Computed values

Within r2SCAN, Sr3Si2B6O16 in P-1 is found to have a specific isochoric heat capacity c_v at T = 298 K of 0.604 J/g·K.
Na5Mg2Tl4 in P2/m was studied in r2SCAN, where its average atomic basin volume of sodium from Bader analysis equals 12.6 Å^3, its average atomic basin volume of magnesium from Bader analysis equals 10.9 Å^3 and its average atomic basin volume of thallium from Bader analysis equals 54.9 Å^3.
A N-on-O antisite in NO3PSr2 in Pnma (8d: 0.23, 0.53, 0.33) was studied in r2SCAN with HSE06 band edges, where its emission linewidth at 300 K for electron capture by the 0 charge state equals 0.73 eV.
Co2CuInMnSi in P4mm was studied in r2SCAN, where its heat of formation equals -0.17 eV/atom.
Within r2SCAN, BaGe2O7Zr in C2 (absolute temperature 300 K) is found to have a frequency below which phonons contribute 50% of κ_L of 64 cm-1 and a frequency below which phonons contribute 90% of κ_L of 228 cm-1.
O-site C in yttrium indium oxide Y4In2O in P21/m (1-in-4 replacement) was studied in SevenNet-l3i5 (machine-learned potential), where its energy of substitution equals 5.54 eV.
Holes in SiSe2 in I4/mcm was studied in r2SCAN+SOC, where its S (600 K, doping 1e+18 cm⁻³) equals 648 μV/K, its S (600 K, doping 1e+19 cm⁻³) equals 450 μV/K, its S (600 K, doping 1e+20 cm⁻³) equals 258 μV/K and its S (600 K, doping 1e+21 cm⁻³) equals 104 μV/K.
Ca9Nb7O24 in R-3 (double counting: following, bands: pbesol, kelvin: 600) was studied in PBEsol+DMFT at 600 K, where its proportion of states on the magnetic ions at the poorer edge of the DMFT band gap, defined as 0 if the gap is absent or set by a broad band equals 0.00 %.